Simulation summary

We ran optB88-vdW on RhIn (R-3m) and found that its unit cell volume (hexagonal axes) is 103.6 Å³, its number of formula units Z is 3 and its volume per atom is 17.27 Å³.